Calculated properties

[r2SCAN+D3(BJ)] VBr₂I (Cmcm, no. 63) (remark: doubtful: the cells may differ in a second way, such as a distortion that only some of them made, so their differences needn't come from the stated change): density of states within about 0.4 eV of the Fermi energy = 0.403 states/eV per atom, electron spin polarization in an energy window around E_F = 98.83 %
[r2SCAN with HSE06 band edges] barium metaantimonate (BaSb₂O₆) (P3̄1m, no. 162), Ba self-interstitial (Baᵢ) (remark: further charges may be stable): number of unpaired electrons in the +2 charge state = 0.00, number of unpaired electrons in the +1 charge state = 1
[r²SCAN] SrCa₂Ag₂Al₇ (R3̄m, no. 166): small-sphere absorption in water over the 400–700 nm range = 17 μm²/μm³, small-sphere absorption in water over the 700–1350 nm range = 5.1 μm²/μm³
[r2SCAN+rVV10 shifted to the HSE06 gap] K₃Y₃PaS₈ (R3̄m, no. 166): RI at 589 nm (polarization ⊥ c) = 2.33, refractive index along the c axis at 589 nm = 2.04
[PBEsol] BeZn₅SSe₅ (Pm, no. 6), at 1 GPa: lowest optical-branch frequency at the BZ center (negative for an imaginary mode) = 48.44 cm-1, average electronic part of the relative permittivity = 6.945, orientationally averaged refractive index in the long-wavelength limit = 2.635
[r2SCAN+rVV10 with HSE06 band edges] monolayer h-BN on Pt3Sn(111): n-type SBH = 3.595 eV, p-type SBH = 2.026 eV
[DD-RSH-CAM] InGeO3 (P-31m), Cl on O's site: ε(+/0) − E_v = 4.04 eV, E_c − ε(+/0) = 0.05 eV
[r²SCAN] Y₂RhSi₂ (P4/mbm, no. 127): closest Si–Si contact distance = 2.47 Å, nearest-neighbour Rh–Si distance = 2.56 Å, nearest-neighbour Y–Si distance = 2.85 Å
[r2SCAN+U+rVV10 shifted to the HSE06 gap] Cs2MnI2Br4 (I4/mmm): calculated absorption onset energy minus bandgap = 0.44 eV, direct absorption onset at α = 10 μm⁻¹ = 1.47 eV, direct absorption coefficient at 589 nm = 37 per μm, limiting efficiency of a 0.5-micrometre-thick solar cell based on the direct absorption spectrum = 13.9 %
[HSE06, as a correction to r2SCAN+rVV10] aluminium antimonide (AlSb), (110) surface plane: surface HSE06 ionisation potential (IP) = 5.21 eV, depth of the HSE06 conduction band minimum below the vacuum level = 3.45 eV [experiment: surface ionisation energy 5.15 eV (single crystal, (110) face, photoelectric threshold), surface electron affinity 3.65 eV (single crystal, (110) face, photoelectric threshold minus gap)]
[HSE06] zinc-blende GaSb (F-43m), Ga vacancy (remark: shallow levels aren't counted): most positive stable charge state = -1 e, lower limit of the stable charge-state range = -3 e
[r2SCAN+rVV10] Cs3PaTe8 (I-42m): electron eff. mass (ab plane) = 10 mₑ, electron mass parallel to the c-axis = 7.7 mₑ